At the r2SCAN+U level, Rb3LiMn2ScF11 [Fmmm] shows a cell volume (144 atoms) of 2053 Å³. According to r2SCAN+rVV10, HgBe2Se3 (mercury beryllium selenide) [Cc] has a cell volume (Z = 4) of 488.2 Å³ and a volume per atom of 20.34 Å³. At the PBEsol level, CaCN2 [R-3m] shows a cell volume (hexagonal axes) of 170.8 Å³ and a number of atoms in the cell of 12. At the SG4 level, V2TiZr2N5 (vanadium titanium zirconium nitride) [R3m] shows a cell volume (hexagonal axes, Z = 3) of 297.9 Å³. According to r2SCAN+rVV10, MgZr2N [R3m] has a cell volume (hexagonal axes) of 216.5 Å³ and a number of formula units Z of 3. According to r2SCAN, Co2Pd3O9 (cobalt palladium oxide) [P-1] has a cell volume (Z = 2) of 276.6 Å³. At the HSE06 level, intermetallic Ba4MgAl [P4/mmm] shows a cell volume (6 atoms) of 288.1 Å³ and a volume per atom of 48.01 Å³. According to MACE-MPA-0 (machine-learned potential), RbICl2 [P6_3/mmc] has a cell volume (Z = 2) of 389.1 Å³. According to r2SCAN+rVV10, RaBeSe2 (radium beryllium selenide) [P2_1/c] has a cell volume of 431.4 Å³ and a number of atoms in the cell of 16. At the vdW-DF2 level, Ga2In2PAs3 [P3m1] shows a cell volume of 229.9 Å³ and a number of formula units Z of 1. According to r2SCAN, intermetallic MgCu2In2 [Pmmn] has a cell volume of 183.6 Å³ and a number of formula units Z of 2. According to HSE06, low-temperature monoclinic BiBaO3 [P2_1/c] has a cell volume of 328.6 Å³ and a number of atoms in the cell of 20. According to PBE, LiLaSn2O6 (lithium lanthanum tin oxide) [Fm-3m] has a cell volume (40 atoms) of 536.2 Å³. At the HSE06 level, Cs2LiAlF6 [P-3m1] shows a cell volume of 170.9 Å³ and a number of formula units Z of 1. At the r2SCAN level, ScVB2O6 [R-3] shows a cell volume (hexagonal axes, 30 atoms) of 284.7 Å³. According to PET-MAD-S 1.6 (machine-learned potential), In2Ga2SbP3 [R3m] has a cell volume (hexagonal axes) of 598.3 Å³, a number of atoms in the cell of 24 and a volume per atom of 24.93 Å³.